[r²SCAN with HSE06 band edges] orthorhombic Ca2BiVO6 (No. 36), O vacancy (Vac_O), Wyckoff site 8b, x = 0.15, y = 0.5, z = 0.75, growth conditions minimizing the defect formation energy (remark: further charges may be stable): defect formation energy at mid-gap = 1.68 eV
[r²SCAN with HSE06 band edges] monoclinic BaAg2PdF6 (No. 12), K replacing Ba (K_Ba), Δμ at the growth limit of lowest defect ΔHf: defect formation energy at mid-gap = -0.18 eV